orthorhombic SnGe₃O₈ (space group Immm)
functional: DFT-r2SCAN
mean polar LO phonon energy: 78 meV

Sr2CoScO6 (space group C2/m)
functional: r2SCAN+U
solar absorptivity of the opaque material: 77 %
daylight transmission at 10 nm thickness: 58 %
average imaginary part of the interband relative permittivity (800–2500 nm): 3.3

BeSe (space group P63/mmc)
functional: r2SCAN+rVV10
G: 24 GPa
Young's modulus (Y): 67 GPa

K3Na3MnI8 (space group R-3m)
functional: r2SCAN+U+rVV10
modulus of the Mn atomic spin moment with SO coupling: 4.67 Bohr magnetons

monoclinic Sr₂MnZnO₂S₂ (space group Cm)
functional: DFT-PBEsol
hole effective mass mh* harmonically averaged over directions: 5.349 m_e
Voigt–Reuss–Hill shear modulus: 30.67 GPa
Young's modulus E in the Hill approximation: 79.93 GPa
maximum atom-resolved spin moment: 3.559 Bohr magnetons
νH: 0.303
vL (polycrystal): 4.999 km/s

LiMnVF6 (space group P42nm)
functional: r2SCAN+U
root-mean-square displacement of Li along one axis at 0 K: 0.095 angstrom
root-mean-square displacement of Mn along one axis at 0 K: 0.046 angstrom
root-mean-square displacement of V along one axis at 0 K: 0.041 angstrom
root-mean-square displacement of F along one axis at 0 K: 0.065 angstrom

orthorhombic BeB₂C₂ (space group Pmmn)
functional: G0W0@r2SCAN
calculated G₀W₀ bandgap Eg entering the impact ionisation rates: 1.36 eV
onset energy of fast impact ionization for holes (G0W0): 5.4 eV
electron lifetime τ(Ec + 15 eV) from G_0W_0: 1.22 fs

CsRbPb2 (space group I41/acd)
functional: r2SCAN+rVV10
B0: 13 GPa

(001) tetragonal La₂Pd₂AsPO₂ surface (space group P4mm), As termination above 2 Pd
functional: DFT-r2SCAN
workfunction: 4.42 eV

wurtzite AlN (space group P63mc), Ce on Al's site
functional: DD-RSH-CAM
E_ZPL (electron capture, initial charge +1): 3.33 eV
reorganization energy for electron capture by the q = +1 defect: 0.86 eV
average phonon energy for electron capture in charge state +1: 91 meV
lower bound on the Huang–Rhys factor S for electron capture in charge state +1: 9.4
classical nonradiative multiphonon (NMP) barrier for electron capture in charge state +1: 1.78 eV
luminescence band maximum for radiative capture of an electron by the defect with charge +1: 2.47 eV

tetragonal Ag₃SiTe₄ (space group I4̄2m)
functional: r2SCAN+rVV10
Fermi-level density of states g(EF) in the presence of SOC: 0.63 per eV per atom

rhombohedral PZT 50/50 (Pb₂ZrTiO₆) (space group R3m), lead-site tungsten (WPb), site at 0 0 0.5, multiplicity 3, Wyckoff letter a
functional: DFT-HSE06
full width at half maximum of the emission band at room temperature for hole capture at charge +3: 0.68 eV

monoclinic TlAlS₂ (space group C2/c)
functional: r2SCAN with spin–orbit coupling
SOC-corrected r2SCAN band gap: 1.98 eV

AgTi4(PO4)6 (space group P-1), (111) surface, ending in AgO (out of AgO2) over O and, on the other side, ending in O (out of AgO2) over O
functional: DFT-r2SCAN
mean surface energy γ: 0.65 J/m²
average isotropic surface stress (positive = tensile): 0.2 N/m

alpha-molybdenum disilicide, dilute La impurity
functional: DFT-r2SCAN
remark: it replaces Si; with a chemical potential of -0.55 eV for the replaced atom
enthalpy of dissolution of the solute from its elemental form: 4.35 eV

trigonal potassium yttrium tetrafluoride (KYF₄) (space group P3₁)
functional: DFT-r2SCAN
CBM effective mass: 0.60 m_e

trigonal Co₅Ag₂Cu (space group P3m1)
functional: DFT-r2SCAN
electronic DOS in a window of about ±0.4 eV centered on the Fermi energy: 0.628 states/eV per atom
near-EF spin polarization: -59.70 %
maximum atom-resolved spin moment: 2.034 Bohr magnetons

TmAlB4 (space group Pbam), neutral Al vacancy, Al-rich
functional: DFT-r2SCAN
ΔEf without atomic relaxation: 1.17 eV

orthorhombic Ni₂Te (space group Cmcm)
functional: PBEsol+DMFT
largest long-lived d-shell local moment in the paramagnetic state: 0.160 Bohr magnetons
largest equal-time local magnetic moment of any d shell: 1.009 Bohr magnetons
m*/m_band: 1.565

orthorhombic TiVW₂ (space group Cmmm)
functional: MACE-MPA-0 (machine-learned potential)
ΔEf: -0.03 eV atom⁻¹

Ag4BiF10 (space group I4/m)
functional: DFT-r2SCAN
Fermi-level density of states g(EF) in the presence of SOC: 0.22 per eV per atom

(100) tetragonal Cs₂CuF₆ surface (space group I4/mmm), 2 F termination above Cs₂CuF₂, from the bulk band edges
functional: DFT-HSE06
surface electron affinity χ: 7.67 eV

Te in place of Si at the interface of NiSi(100) on Si(111), 1.3×10¹⁴ per cm²
functional: DFT-r2SCAN
remark: the contact is strongly strained; an idealized interface; this method failed its lab check
energy on the substitutional site in the interior of Si relative to the main interface site: 1.48 eV
energy at the substitutional site in the sixth Si atomic layer relative to the main interface site: 1.28 eV
energy change on moving the impurity from the main interface site to a substitutional site in the third atomic layer of Si: 0.61 eV
site energy when replacing a host atom in the second silicon atomic layer, with the main interface site taken as zero: 0.36 eV
energy on the substitutional site in the first atomic layer of Si relative to the main interface site: 0.00 eV
energy for Si-site substitution in the NiSi interior with respect to the main interfacial site: 1.29 eV

orthorhombic SrLaCu₄Si₄ (space group Cmmm)
functional: WC
remark: doubtful: it includes the strain energy of another functional's geometry
ΔEf: -0.51 eV atom⁻¹

monoclinic Ru₂SbAs₃ (space group Pm), CB electrons
functional: HSE06 with spin–orbit coupling
max. power factor/τ (T = 300 K): 7.8 ×10¹⁰ W/(m K² s)
max. power factor/τ (T = 600 K): 27 ×10¹⁰ W/(m K² s)
max. power factor/τ (T = 900 K): 54 ×10¹⁰ W/(m K² s)

monoclinic KTlCdBr₄ (space group P2₁/m)
functional: r2SCAN+rVV10
EFG Vzz (Cd): 3.53 ×10²¹ V/m²
electric field gradient asymmetry η at the cadmium nucleus: 0.47

triclinic Ba₂CuMgNi₂F₁₄ (space group P1̄)
functional: r2SCAN+U
calculated bandgap: 0.00 eV

tetragonal Sc₂Mg (space group I4/mmm)
functional: DFT-r2SCAN
CIELAB lightness L*: 82
a*: -3
CIELAB b* (+ yellow, − blue): 4
CIE 1976 a,b chroma: 5

triclinic C₁₇H₁₃BF₂N₂O (space group P1̄)
functional: r2SCAN+rVV10
⟨q_Bader⟩(C): 0.15 e
⟨q_Bader⟩(H): 0.07 e
⟨q_Bader⟩(B): 2.45 e
⟨q_Bader⟩(O): -1.36 e
⟨q_Bader⟩(N): -1.39 e
⟨q_Bader⟩(F): -0.86 e

cubic Mg₃HgTe₄ (space group P4̄3m)
functional: DFT (LDA)
calculated bandgap: 1.02 eV

Heusler Co₂ZrSn
functional: DFT-PBEsol
300 K current-weighted mean free path of conduction electrons: 12 nm
spin polarisation of the current towards the majority spin: 100 %

orthorhombic Au₂InSb (space group Amm2)
functional: DFT-r2SCAN
interband imaginary permittivity ε″ at 0.5 eV: 42
interband imaginary permittivity ε″ at 0.75 eV: 60
interband imaginary permittivity ε″ at 1 eV: 73
interband imaginary permittivity ε″ at 1.25 eV: 62
interband imaginary permittivity ε″ at 1.5 eV: 39
interband imaginary permittivity ε″ at 2 eV: 19